Computed values

Crystal	Space group	System	Theory	Result
ZrTiIr6	Fm-3m	+1.6% uniaxial strain along [001], other dimensions held	TM	average DOS within approximately ±0.2 eV of the Fermi level 0.731 states/eV per atom; strain energy 5.021 meV/atom; axial stress under uniaxial loading (tensile positive) 6.982 GPa
perovskite-type VCdO₃	-	-	r²SCAN+U	K0 200 GPa
monoclinic InCuBaF₇	C2/c	neutral V_In defect, In-rich	DFT-r2SCAN	E_f (unrelaxed) 12.75 eV
monoclinic BeCaB₂O₅	P2₁/c	-	DFT-r2SCAN	2p-projected electron count per B site in the occupied bands 1.1; occupied B 2p band centre relative to the VBM -4.72 eV; 2p-projected electron count per O site in the occupied bands 5.0; occupied O 2p band centre relative to the VBM -2.65 eV
tetragonal Pd₉Ti₇Sb₉	P4̄n2	-	DFT-r2SCAN	shear modulus 39 GPa; Young's modulus (Y) 105 GPa
Nb3AsN	Cmcm	-	DFT-r2SCAN	4d-projected electron count per Nb site in the occupied bands 4.0; Nb 4d-band center vs. EF (occupied states) -3.07 eV; 4s-projected electron count per As site in the occupied bands 1.4; As 4s-band center vs. EF (occupied states) -12.80 eV; 4p-projected electron count per As site in the occupied bands 3.5; As 4p-band center vs. EF (occupied states) -4.98 eV
trigonal Ga₂ZnPd₂Y	P3̄m1	-	DFT-r2SCAN	4d-projected electron count per Y site in the occupied bands 2.0; Y 4d-band center vs. EF (occupied states) -2.27 eV; 4d-projected electron count per Pd site in the occupied bands 9.3; Pd 4d-band center vs. EF (occupied states) -3.58 eV; 3d-projected electron count per Zn site in the occupied bands 10; Zn 3d-band center vs. EF (occupied states) -7.60 eV
orthorhombic PaLiCsSe₃	Cmcm	-	r²SCAN+rVV10	magnitude of the Pa spin magnetic moment with spin-orbit coupling 0.90 Bohr magnetons